DFT results

* NbVSb4 in No. 8, 121Sb Mössbauer resonance: r2SCAN average isomer shift relative to InSb -0.11 mm/s
* body-centered orthorhombic BeH2: LAK formation energy per atom -0.10 eV/atom [expt.: BeH2 (phase not stated): formation enthalpy -4.6 kcal/mol (298.15 K)]
* HfPd6Zn5 in Cmmm: r2SCAN interband imaginary permittivity ε″ at 0.5 eV 50, interband imaginary permittivity ε″ at 0.75 eV 33, interband imaginary permittivity ε″ at 1 eV 23, interband imaginary permittivity ε″ at 1.25 eV 24, interband imaginary permittivity ε″ at 1.5 eV 24, interband imaginary permittivity ε″ at 2 eV 19
* zinc-blende GaSb in F-43m: GW (G0W0@HSE06) computed band gap 0.95 eV [expt.: band gap 0.73 eV (zinc blende, 300 K, direct)]